Calculated properties

formula	space group	theory	colour CIELAB (L*)	colour CIELAB (a*)	colour CIELAB (b*)	colour CIELAB (C*)
cubic CaTl3	Pm-3m	DFT-r2SCAN	94	0.00	3	3
monoclinic CuAu3Ge	P21/m	DFT-r2SCAN	85	1	3	3
Zr2CBi	R-3m	DFT-r2SCAN	79	-8	10	12
cubic MgCoRhSi	F-43m	DFT-r2SCAN	77	-2	5	6
tetragonal TiRh2Zn	P4/mmm	DFT-r2SCAN	76	3	1	3
LaPd2Si	Cmcm	DFT-r2SCAN	73	5	6	8
tetragonal SrPd2ZnGa	I-4m2	DFT-r2SCAN	85	4	12	13
monoclinic SrMgGa	C2/m	DFT-r2SCAN	80	3	1	3
rhombohedral V2WRh9	R-3m	DFT-r2SCAN	88	-1	-1	2
Y4Ru2Rh	R-3m	DFT-r2SCAN	77	2	8	8
orthorhombic BaPt2Zn5	Immm	DFT-r2SCAN	86	-4	12	12
HfNi9Sn2	P4/mmm	DFT-r2SCAN	82	2	10	10
tetragonal NiIr4ZnGa2	P4/mmm	DFT-r2SCAN	78	1	1	1
cubic MoCrMnGa	F-43m	DFT-r2SCAN	77	2	0.00	2
cubic Ni7Ge	Fm-3m	DFT-r2SCAN	83	0.00	1	1
hexagonal LaMg2	P63/mmc	DFT-r2SCAN	86	-1	6	6